Computed values

Mg2ZnAl2 (space group P2/m) by HSEsol+SOC -> conventional cell volume (5 atoms) 91.51 Å³
rock-salt InP (space group Fm-3m) by optB88-vdW -> conventional cell volume (8 atoms) 173.8 Å³
Sn4Se3S2 (space group C2/m) by r²SCAN+rVV10 -> conventional cell volume 475.6 Å³, number of atoms in the cell 18, volume per atom 26.42 Å³
SnCoGe (space group F-43m) by HSE -> conventional cell volume 201.7 Å³, number of formula units Z 4